DFT results

With r²SCAN with spin–orbit coupling, we obtain for electron carriers in As2 Se2 Te1 (R-3m, #166) (remark: The undoped crystal's own electrons and holes change the coefficient by 10 μV/K or more up to 10¹⁹ per cm³ at 600 K and up to 10¹⁹ at 900 K, and the second set's often at heavier doping and lower temperature too. Those values hang on the gap, and on giving electrons and holes the same relaxation time. r2SCAN usually makes a gap too narrow. HSE06 gives these bands a gap of 0.52 eV) a Seebeck coefficient S at T = 600 K and doping concentration 1e+18 cm⁻³ of -203 μV K⁻¹, a Seebeck coefficient S at T = 600 K and doping concentration 1e+19 cm⁻³ of -270 μV K⁻¹, a Seebeck coefficient S at T = 600 K and doping concentration 1e+20 cm⁻³ of -156 μV K⁻¹ and a Seebeck coefficient S at T = 600 K and doping concentration 1e+21 cm⁻³ of -70 μV K⁻¹.
With r²SCAN with spin–orbit coupling, we obtain for p-type carriers in Ca5 O6 Sr1 (C2/m, #12) a Seebeck coefficient S at T = 600 K and doping concentration 1e+18 cm⁻³ of 766 μV K⁻¹, a Seebeck coefficient S at T = 600 K and doping concentration 1e+19 cm⁻³ of 568 μV K⁻¹, a Seebeck coefficient S at T = 600 K and doping concentration 1e+20 cm⁻³ of 372 μV K⁻¹ and a Seebeck coefficient S at T = 600 K and doping concentration 1e+21 cm⁻³ of 191 μV K⁻¹.
Calculations on electron carriers in Cd1 Na1 O4 V1 (Cmcm, #63) with r²SCAN with spin–orbit coupling yield a Seebeck coefficient S at T = 600 K and doping concentration 1e+18 cm⁻³ of -814 μV K⁻¹, a Seebeck coefficient S at T = 600 K and doping concentration 1e+19 cm⁻³ of -616 μV K⁻¹, a Seebeck coefficient S at T = 600 K and doping concentration 1e+20 cm⁻³ of -419 μV K⁻¹ and a Seebeck coefficient S at T = 600 K and doping concentration 1e+21 cm⁻³ of -230 μV K⁻¹.